crystal  space group  theory  result
Y2ScAlO6  R-3, #148  DFT-r2SCAN  cell volume V (hexagonal axes) 340.4 Å³; number of formula units Z 3; volume per atom 11.35 Å³
CaGa2  R-3m, #166  PET-MAD-S 1.6 (machine-learned potential)  cell volume V (hexagonal axes) 443.7 Å³; number of formula units Z 6; volume per atom 24.65 Å³
Ba3NbSn2O9  P-3m1, #164  DFT-PBEsol  cell volume V 217.0 Å³; number of atoms in the cell 15; volume per atom 14.47 Å³
Sr5Pu5O18  P-1, #2  r2SCAN+U  cell volume V (Z = 1) 422.2 Å³; volume per atom 15.08 Å³